DFT results

FeCoB (No. 46)
functional: r2SCAN meta-GGA
ρ_calc: 7.86 g/cm^3
energy relative to competing phases: 22 meV/atom
crystal binding energy relative to isolated atoms: 5.43 eV/atom
Fermi-level density of states: 0.48 per eV per atom

ScSbO4 (No. 65)
functional: mBJ
remark: doubtful: the differences between the cells may be largely numerical noise or rounding
hole effective mass m_h* harmonically averaged over directions: 2.222 m_e

Ba2LaBiO6 (No. 225)
functional: DFT (PBEsol)
ρ_calc: 7.01 g/cm^3

MgZn5STe5 (No. 156)
functional: PET-MAD-S 1.6 (machine-learned potential)
compression modulus: 47 GPa

Cr3Sn (No. 223)
functional: DFT (PBEsol)
average volume per atom: 13.2 Å³ per atom

CaCN2 (R-3m), +1.5% biaxial strain in the (0001) plane
functional: PET-MAD-S 1.6 (machine-learned potential)
softest optical mode frequency at q = 0 (negative if unstable): 233.9 cm^-1

GaAlP2 (R3m), (11-20) surface, 9.7 Å film
functional: DFT (PBE)
surface EA: 4.48 eV

T2-MgAl2C2, at 2 GPa
functional: HSE06@PBE
computed minimum vertical band gap: 3.860 eV

antiperovskite Ni3CdN, biaxially strained by +1% in the (001) plane
functional: DFT (PBE)
density of states N(E) averaged over approximately E_F ± 0.2 eV: 0.645 states/eV per atom
elastic strain energy: 2.239 meV/atom
average in-plane stress (tensile positive): 2.975 GPa

BaGa2SnSe6 (P1)
functional: GW (G0W0 from r2SCAN)
computed band gap E_g: 2.92 eV
experimental value: BaGa2SnSe6 (trigonal, R3): band gap 1.95 eV

BeZnS2 (No. 156)
functional: PET-OMAD-S (machine-learned potential)
average volume per atom: 16.7 Å³ per atom

SrPdZnSi2 (No. 119)
functional: DFT (PBE)
average volume per atom: 18.8 Å³ per atom

AlBN2 (No. 115), +1.2% [100]/[001] shear strain
functional: DFT (PBEsol)
static relative permittivity: 10.3

LaFe3P (No. 129)
functional: DFT (PBE)
ρ_calc: 6.66 g/cm^3
crystal binding energy relative to isolated atoms: 5.00 eV/atom
Fermi-level density of states: 0.36 per eV per atom

CoOF (Pmn21)
functional: r2SCAN+U
ρ_calc: 4.97 g/cm^3

Ti4Ni3 (No. 191)
functional: r2SCAN meta-GGA
ρ_calc: 6.43 g/cm^3
energy relative to competing phases: 30 meV/atom
crystal binding energy relative to isolated atoms: 4.99 eV/atom
Fermi-level density of states: 0.90 per eV per atom

LiGaSnSe4 (No. 82)
functional: r2SCAN+rVV10
computed smallest direct gap: 1.77 eV

V3Mo2O6 (C2/m)
functional: r2SCAN+U
ρ_calc: 6.02 g/cm^3

ThTaN3 (No. 167)
functional: r2SCAN+rVV10
ΔH_f: -1.76 eV/atom

Si in the Ge(001) surface at a strain of −2% and Sb chemical potential Δμ = −0.05 eV
functional: VASP (PBE)
surface free energy γ_s: 0.252 J m⁻²
clearing threshold in Δμ: -0.616 eV
distance in chemical potential to a phase boundary: 0.57 eV
ΔE (segregation): 0.0525 eV

MnThN2 (No. 152)
functional: r2SCAN meta-GGA
ferromagnetic stabilization energy relative to the lowest competing magnetic order: -351 meV per magnetic atom

Ta2GeSi3 (P4mm)
functional: DFT (PBE)
average volume per atom: 15.2 Å³ per atom

strontium nitride chloride (No. 166)
functional: DFT (PBE)
computed band gap E_g: 1.95 eV

chalcopyrite silver aluminium sulfide (No. 122)
functional: r2SCAN meta-GGA
static relative permittivity: 7.6